{"formula": "AgCo2Sn", "sg": "#123", "xc": "LDA", "volumetric magnetocrystalline anisotropy Kmc (positive for easy axis, negative for easy plane) [MJ/m³]": -1.289, "element-resolved orbital moment for the most magnetic element [μB]": 0.040, "polycrystalline Poisson's ratio ν (Hill average)": 0.353, "vL (polycrystal) [km/s]": 5.008, "polycrystalline transverse sound velocity [km/s]": 2.387, "Debye temperature from elastic wave velocities [K]": 335.8}